## GdAg2In [P4/mmm, No. 123], P4/mmm-type order, 33% pairs of dissimilar atoms
HSE06 hybrid DFT results
remark: doubtful: it includes the strain energy of another functional's geometry
relative energy E_rel (reference: Fm-3m ordering): 203.6 meV atom⁻¹